Simulation summary

HSE06 hybrid DFT predicts that BaMnIrO6 (0001) (P312) (terminated by a half-occupied layer of Ba over 3 O, from the bulk band edges) has an E_vac − E_CBM of 2.25 eV.
r2SCAN+U gives the (110) facet of dinickel orthosilicate (Ni2SiO4) (Fd-3m) (terminated by a half-occupied layer of NiO2 over NiSiO2, from the bulk band edges) an E_vac − E_CBM of 3.80 eV.